Calculated properties

At the HSE06 hybrid DFT level, RbCaCl3 in P4/mbm (on the lattice of RbSrCl3) shows a CBM effective mass of 0.43 m_0.
According to r2SCAN+rVV10, AgCl<sub>8</sub>K<sub>4</sub>Na<sub>3</sub> in R-3m has a CBM effective mass of 0.45 m_0.
At the r2SCAN+D3(BJ)-ATM level, AlInSe<sub>2</sub>SrTe<sub>2</sub> in Pnc2 shows a CBM effective mass of 0.26 m_0.
According to r2SCAN meta-GGA, double perovskite Cs<sub>2</sub>F<sub>6</sub>InK has a CBM effective mass of 0.56 m_0.
At the r2SCAN+rVV10 level, FFr<sub>2</sub>H in I4<sub>1</sub>/amd shows a CBM effective mass of 0.64 m_0.
According to r2SCAN+rVV10, C4H10BrNO in P21/c has a CBM effective mass of 1.10 m_0.
At the r2SCAN+U level, F<sub>9</sub>Rb<sub>3</sub>VZn<sub>2</sub> in P-3m1 shows a CBM effective mass of 0.50 m_0.
According to r2SCAN+rVV10, BrCl<sub>3</sub>Cs<sub>2</sub>Pd in Amm2 has a CBM effective mass of 1.40 m_0.
At the TASK level, TiSiO4 in C2221 (remark: doubtful) shows a CBM effective mass of 4.14 m_0.
At the r2SCAN+U level, CoLi<sub>4</sub>O<sub>6</sub>Ti in C2 shows a CBM effective mass of 5.40 m_0.
At the optB88-vdW level, B<sub>2</sub>F<sub>2</sub>O<sub>3</sub>Sn in P31m shows a CBM effective mass of 1.13 m_0.
According to r2SCAN+rVV10, C<sub>7</sub>H<sub>5</sub>CuN<sub>6</sub>S in P2<sub>1</sub>/c has a CBM effective mass of 6.50 m_0.
According to r2SCAN meta-GGA, Ba<sub>9</sub>O<sub>24</sub>Sc<sub>2</sub>Si<sub>6</sub> in R-3 has a CBM effective mass of 2.90 m_0.
According to r2SCAN+rVV10, PtGe2Te2S2 in C2/m has a CBM effective mass of 0.18 m_0.
According to r2SCAN+rVV10, K5OBrCl2 in Immm has a CBM effective mass of 0.46 m_0.
At the r2SCAN meta-GGA level, CaGe<sub>2</sub>Te<sub>3</sub> in Immm (remark: doubtful) shows a CBM effective mass of 0.12 m_0.
At the r2SCAN meta-GGA level, hexagonal BaO<sub>3</sub>Tc shows a CBM effective mass of 2.10 m_0.
At the GGA-PBEsol level, B<sub>2</sub>BaSe<sub>5</sub>Sr in P1 (remark: doubtful) shows a CBM effective mass of 1.28 m_0.
According to GGA-PBEsol, ZnNiO2 in Pmmm has a CBM effective mass of 1.07 m_0.
According to AM05+U, AgZnHgI5 in P1 has a CBM effective mass of 0.43 m_0.
At the r2SCAN+rVV10 level, ordered Cd<sub>0.5</sub>Zn<sub>0.5</sub>Se in P3m1 shows a CBM effective mass of 0.12 m_0.
According to r2SCAN+rVV10, C<sub>10</sub>H<sub>11</sub>CrNO<sub>2</sub> in P2<sub>1</sub>/m has a CBM effective mass of 2.90 m_0.
According to DFT-LDA, AuF in I4<sub>1</sub>/amd has a CBM effective mass of 1.11 m_0.
At the r2SCAN+rVV10 level, C<sub>14</sub>H<sub>11</sub>ClF<sub>3</sub>N in P-1 shows a CBM effective mass of 5.50 m_0.